Simulation summary

AlB7N8 [P3m1], -1% (0001) biaxial strain / GFN1-xTB (tight binding) / computed band gap 0.39 eV
sodium sulfhydrate [P21/m] / DFT-HSE06 / computed band gap 4.35 eV
Ba2AgSb [Fm-3m] / r2SCAN+rVV10 / computed band gap 0.43 eV
BaHg2(110) surface [Imma], 8.6 Å slab / DFT-r2SCAN / computed band gap 0.00 eV